At the HSE06 level, NaBa2AlO4 in P213 shows a theoretical band gap of 4.7 eV. According to HSE06, C23H16O in P-1 has a theoretical band gap of 3.2 eV. According to HSE06, CuRuO3F in P-1 has a theoretical band gap of 1.9 eV. According to evGW0@PBEsol, Mo3S2Se3Te in Cm has a theoretical band gap of 1.1 eV. According to SG4, Zr2Hf2S7Se in Cm has a theoretical band gap of 0.2 eV. At the BEEF-vdW level, MgZn3Se2Te2 in Pm shows a theoretical band gap of 0.9 eV. At the HSE06 level, spinel ZnGa2O4 ((001) plane strained biaxially by +1%) shows a theoretical band gap of 4.3 eV. According to PBEsol, RbRh3O6 in C2/m (at the lattice parameters of RbCo3O6) has a theoretical band gap of 0.0 eV. At the HSE06 level, TlPuCl6 in R-3 (remark: HSE06's gap comes out well under the semilocal one, so its electrons may have settled in another state) shows a theoretical band gap of 0.3 eV. At the r²SCAN level, Ba2Zn2P2O in C2/m shows a theoretical band gap of 1.2 eV. According to r²SCAN+rVV10, TaCl2F2 in Immm has a theoretical band gap of 2.2 eV. According to HISS, RbAu3Si in R3m (+1% biaxial strain in the (11-20) plane) has a theoretical band gap of 0.2 eV. At the r²SCAN+U level, Lu2Bi2Ti3O12 in P21/c shows a theoretical band gap of 2.7 eV. At the HSE06 level, Ac2AsH3 in C2/m shows a theoretical band gap of 1.8 eV. According to HSE06, Ta2Co2InSb in I-42d has a theoretical band gap of 1.2 eV. According to HSE06, a random alloy of Ga0.891Al0.109As in F-43m has a theoretical band gap of 1.5 eV. According to DD-RSH-CAM, 2H delafossite YCuO2 (+0.8% axial strain in the [0001] direction) has a theoretical band gap of 5.1 eV. Measurements on unstrained YCuO2 (phase not stated) find an optical gap of 3.5 eV. According to PBEsol+SOC, Fe5AlSi4 in P4/mmm has a theoretical band gap of 0.0 eV. At the PBEsol level, IrCoNi2Al4 in Cm shows a theoretical band gap of 0.0 eV. According to r²SCAN+rVV10, Ti3NbCd2AlPbC2 in R-3m has a theoretical band gap of 0.0 eV. At the HSE06 level, CaHf4S8 in R-3m shows a theoretical band gap of 0.0 eV. According to HSE06, Ba2AlO3F in P4/nmm has a theoretical band gap of 4.5 eV. At the HSE06 level, the (110) surface of Ti3MoNi2 in P4/mmm (8.7 Å film) shows a theoretical band gap of 0.0 eV. At the r²SCAN level, BeMoO4 in P3_121 shows a theoretical band gap of 4.5 eV.